{"compound": "CuAuSn3", "space_group": "P-1, no. 2", "method": "r²SCAN", "bare Drude plasma energy [eV]": 6.89, "minimum unscreened plasma energy over polarizations [eV]": 6.05, "lowest plasmon energy ħω_pl [eV]": 12.93, "plasmonic quality factor −ε_1/ε_2 at 633 nm": 1.4, "absorptance averaged over the solar spectrum in the opaque limit [%]": 17, "fraction of daylight transmitted by a 10-nm-thick film [%]": 17}
{"compound": "YPt2Zn9", "space_group": "I41/amd, no. 141", "method": "r²SCAN", "bare Drude plasma energy [eV]": 3.29, "minimum unscreened plasma energy over polarizations [eV]": 3.04, "lowest plasmon energy ħω_pl [eV]": 12.91, "plasmonic quality factor −ε_1/ε_2 at 633 nm": 0.35, "absorptance averaged over the solar spectrum in the opaque limit [%]": 34, "fraction of daylight transmitted by a 10-nm-thick film [%]": 22}
{"compound": "MgPtCu2", "space_group": "I-4m2, no. 119", "method": "r²SCAN", "bare Drude plasma energy [eV]": 6.82, "minimum unscreened plasma energy over polarizations [eV]": 6.18, "lowest plasmon energy ħω_pl [eV]": 14.39, "plasmonic quality factor −ε_1/ε_2 at 633 nm": 0.59, "absorptance averaged over the solar spectrum in the opaque limit [%]": 31, "fraction of daylight transmitted by a 10-nm-thick film [%]": 28}
{"compound": "Sc2Pt2Al", "space_group": "C2/c", "method": "r²SCAN", "bare Drude plasma energy [eV]": 3.14, "minimum unscreened plasma energy over polarizations [eV]": 2.25, "lowest plasmon energy ħω_pl [eV]": 12.27, "plasmonic quality factor −ε_1/ε_2 at 633 nm": 0.10, "absorptance averaged over the solar spectrum in the opaque limit [%]": 44, "fraction of daylight transmitted by a 10-nm-thick film [%]": 32}
{"compound": "Ca7Pt2Au2", "space_group": "Imm2", "method": "r²SCAN", "bare Drude plasma energy [eV]": 3.09, "minimum unscreened plasma energy over polarizations [eV]": 3.00, "lowest plasmon energy ħω_pl [eV]": 10.59, "plasmonic quality factor −ε_1/ε_2 at 633 nm": 1.0, "absorptance averaged over the solar spectrum in the opaque limit [%]": 38, "fraction of daylight transmitted by a 10-nm-thick film [%]": 45}
{"compound": "La2Rh5SnB2", "space_group": "P4/mbm, no. 127", "method": "r²SCAN", "bare Drude plasma energy [eV]": 4.09, "minimum unscreened plasma energy over polarizations [eV]": 3.05, "lowest plasmon energy ħω_pl [eV]": 12.74, "absorptance averaged over the solar spectrum in the opaque limit [%]": 51, "fraction of daylight transmitted by a 10-nm-thick film [%]": 28, "spectral width of the hyperbolic regime [eV]": 0.00}
{"compound": "Y3Au2Al9", "space_group": "Immm, no. 71", "method": "r²SCAN", "bare Drude plasma energy [eV]": 3.27, "minimum unscreened plasma energy over polarizations [eV]": 2.32, "lowest plasmon energy ħω_pl [eV]": 14.75, "absorptance averaged over the solar spectrum in the opaque limit [%]": 40, "fraction of daylight transmitted by a 10-nm-thick film [%]": 15, "spectral width of the hyperbolic regime [eV]": 0.00}
{"compound": "Cu4Zn3", "space_group": "I4/mmm, no. 139", "method": "r²SCAN", "bare Drude plasma energy [eV]": 9.15, "minimum unscreened plasma energy over polarizations [eV]": 9.03, "lowest plasmon energy ħω_pl [eV]": 12.96, "plasmonic quality factor −ε_1/ε_2 at 633 nm": 4.6, "absorptance averaged over the solar spectrum in the opaque limit [%]": 17, "fraction of daylight transmitted by a 10-nm-thick film [%]": 52}
{"compound": "La6Si2SbTe3", "space_group": "C2/m, no. 12", "method": "r²SCAN+rVV10", "bare Drude plasma energy [eV]": 2.59, "minimum unscreened plasma energy over polarizations [eV]": 2.42, "lowest plasmon energy ħω_pl [eV]": 0.68, "threshold photon energy ħω_ib for interband absorption [eV]": 0.67, "spectral width of the transmission window above the plasmon [eV]": 0.00, "absorptance averaged over the solar spectrum in the opaque limit [%]": 66}
{"compound": "BaYAuSi3", "space_group": "Fmmm, no. 69", "method": "r²SCAN", "bare Drude plasma energy [eV]": 2.89, "minimum unscreened plasma energy over polarizations [eV]": 2.59, "lowest plasmon energy ħω_pl [eV]": 12.65, "absorptance averaged over the solar spectrum in the opaque limit [%]": 55, "fraction of daylight transmitted by a 10-nm-thick film [%]": 25, "spectral width of the hyperbolic regime [eV]": 0.00}
{"compound": "Nb12Sn3Sb", "space_group": "Pmmm, no. 47", "method": "r²SCAN", "bare Drude plasma energy [eV]": 2.98, "lowest plasmon energy ħω_pl [eV]": 19.24, "absorptance averaged over the solar spectrum in the opaque limit [%]": 40, "fraction of daylight transmitted by a 10-nm-thick film [%]": 18, "spectral width of the hyperbolic regime [eV]": 0.00, "average interband ε₂ between 800 and 2500 nm": 44}
{"compound": "NiZn2Si2", "space_group": "C2/m", "method": "r²SCAN", "bare Drude plasma energy [eV]": 4.73, "minimum unscreened plasma energy over polarizations [eV]": 3.65, "lowest plasmon energy ħω_pl [eV]": 17.29, "absorptance averaged over the solar spectrum in the opaque limit [%]": 41, "fraction of daylight transmitted by a 10-nm-thick film [%]": 12, "spectral width of the hyperbolic regime [eV]": 0.00}
{"compound": "YTiN2", "space_group": "R-3m, no. 166", "method": "r²SCAN", "bare Drude plasma energy [eV]": 5.32, "minimum unscreened plasma energy over polarizations [eV]": 5.14, "lowest plasmon energy ħω_pl [eV]": 14.07, "plasmonic quality factor −ε_1/ε_2 at 633 nm": 0.03, "absorptance averaged over the solar spectrum in the opaque limit [%]": 49, "fraction of daylight transmitted by a 10-nm-thick film [%]": 70}
{"compound": "Pd4PtAu", "space_group": "P4/mmm, no. 123", "method": "r²SCAN", "bare Drude plasma energy [eV]": 6.14, "minimum unscreened plasma energy over polarizations [eV]": 5.61, "plasmonic quality factor −ε_1/ε_2 at 633 nm": 0.83, "absorptance averaged over the solar spectrum in the opaque limit [%]": 26, "fraction of daylight transmitted by a 10-nm-thick film [%]": 23, "spectral width of the hyperbolic regime [eV]": 0.00}
{"compound": "Ba2YSe3", "space_group": "C2/m, no. 12", "method": "r²SCAN+rVV10", "bare Drude plasma energy [eV]": 3.22, "lowest plasmon energy ħω_pl [eV]": 1.53, "spectral width of the transmission window above the plasmon [eV]": 1.74, "absorptance averaged over the solar spectrum in the opaque limit [%]": 65, "fraction of daylight transmitted by a 10-nm-thick film [%]": 93, "spectral width of the hyperbolic regime [eV]": 0.00}
{"compound": "Fe3Pt", "space_group": "Fm-3m, no. 225", "method": "r²SCAN", "bare Drude plasma energy [eV]": 6.28, "lowest plasmon energy ħω_pl [eV]": 14.69, "plasmonic quality factor −ε_1/ε_2 at 633 nm": 0.63, "absorptance averaged over the solar spectrum in the opaque limit [%]": 32, "fraction of daylight transmitted by a 10-nm-thick film [%]": 24, "average interband ε₂ between 800 and 2500 nm": 45}
{"compound": "Li2Mg2Rh2InGa", "space_group": "P-4m2, no. 115", "method": "r²SCAN", "bare Drude plasma energy [eV]": 6.66, "minimum unscreened plasma energy over polarizations [eV]": 6.59, "lowest plasmon energy ħω_pl [eV]": 13.47, "plasmonic quality factor −ε_1/ε_2 at 633 nm": 0.74, "absorptance averaged over the solar spectrum in the opaque limit [%]": 29, "fraction of daylight transmitted by a 10-nm-thick film [%]": 38}
{"compound": "CaZrCu4Al2", "space_group": "P-6m2", "method": "r²SCAN", "bare Drude plasma energy [eV]": 3.74, "minimum unscreened plasma energy over polarizations [eV]": 2.10, "lowest plasmon energy ħω_pl [eV]": 13.70, "absorptance averaged over the solar spectrum in the opaque limit [%]": 46, "fraction of daylight transmitted by a 10-nm-thick film [%]": 26, "spectral width of the hyperbolic regime [eV]": 0.09}
{"compound": "Pd2InBi", "space_group": "Pbcm", "method": "r²SCAN", "bare Drude plasma energy [eV]": 4.72, "minimum unscreened plasma energy over polarizations [eV]": 4.45, "lowest plasmon energy ħω_pl [eV]": 9.08, "plasmonic quality factor −ε_1/ε_2 at 633 nm": 0.91, "absorptance averaged over the solar spectrum in the opaque limit [%]": 28, "fraction of daylight transmitted by a 10-nm-thick film [%]": 30}
{"compound": "CaNi2Al4", "space_group": "Pnma, no. 62", "method": "r²SCAN", "bare Drude plasma energy [eV]": 4.23, "minimum unscreened plasma energy over polarizations [eV]": 2.32, "lowest plasmon energy ħω_pl [eV]": 15.48, "plasmonic quality factor −ε_1/ε_2 at 633 nm": 0.77, "absorptance averaged over the solar spectrum in the opaque limit [%]": 34, "fraction of daylight transmitted by a 10-nm-thick film [%]": 38}
{"compound": "YIr2Al2", "space_group": "P4/nmm, no. 129", "method": "r²SCAN", "bare Drude plasma energy [eV]": 4.18, "minimum unscreened plasma energy over polarizations [eV]": 3.68, "lowest plasmon energy ħω_pl [eV]": 18.13, "absorptance averaged over the solar spectrum in the opaque limit [%]": 43, "fraction of daylight transmitted by a 10-nm-thick film [%]": 22, "spectral width of the hyperbolic regime [eV]": 0.00}
{"compound": "ScRhCuAl", "space_group": "F-43m", "method": "r²SCAN", "bare Drude plasma energy [eV]": 5.52, "lowest plasmon energy ħω_pl [eV]": 15.18, "plasmonic quality factor −ε_1/ε_2 at 633 nm": 0.46, "absorptance averaged over the solar spectrum in the opaque limit [%]": 41, "fraction of daylight transmitted by a 10-nm-thick film [%]": 49, "average interband ε₂ between 800 and 2500 nm": 30}
{"compound": "CaYNi", "space_group": "Cmcm, no. 63", "method": "r²SCAN", "bare Drude plasma energy [eV]": 3.24, "minimum unscreened plasma energy over polarizations [eV]": 2.66, "lowest plasmon energy ħω_pl [eV]": 10.75, "plasmonic quality factor −ε_1/ε_2 at 633 nm": 0.34, "absorptance averaged over the solar spectrum in the opaque limit [%]": 39, "fraction of daylight transmitted by a 10-nm-thick film [%]": 35}
{"compound": "RhZn3Ga", "space_group": "P213, no. 198", "method": "r²SCAN", "bare Drude plasma energy [eV]": 4.18, "lowest plasmon energy ħω_pl [eV]": 15.24, "absorptance averaged over the solar spectrum in the opaque limit [%]": 41, "fraction of daylight transmitted by a 10-nm-thick film [%]": 19, "average interband ε₂ between 800 and 2500 nm": 32}